Crystal	Space group	Theory	Result
La8Rh3IrAu4	R-3m, #166	DFT-r2SCAN	5d-projected electron count per Ir site in the occupied bands 8.0; occupied Ir 5d band centre relative to EF -2.58 eV; 5d-projected electron count per Au site in the occupied bands 9.6; occupied Au 5d band centre relative to EF -4.96 eV
Fe2PtAu	Pmmm, #47	DFT-r2SCAN	CIELAB lightness 82; a* coordinate in CIELAB color space -1; CIE b* 6; CIE 1976 a,b chroma 6
Sr3Ga2As4	C2/c, #15	r2SCAN+rVV10	elastic stiffness constant C44 25.6 GPa; elastic stiffness constant C55 26.2 GPa; elastic stiffness constant C66 31.5 GPa; elastic stiffness constant C15 3.0 GPa; elastic stiffness constant C25 1.6 GPa; elastic stiffness constant C35 -11.1 GPa
V2Pd8Ge	Immm, #71	DFT-r2SCAN	main component Vzz of the EFG tensor at V -1.74 ×10²¹ V/m²; EFG asymmetry parameter η at the V site 0.47; absolute value of eQV_zz/h at the vanadium nucleus 2.19 MHz; maximum vanadium nuclear quadrupole resonance (NQR) frequency 0.459 MHz; main component Vzz of the EFG tensor at Ge 7.59 ×10²¹ V/m²; EFG asymmetry parameter η at the Ge site 0.61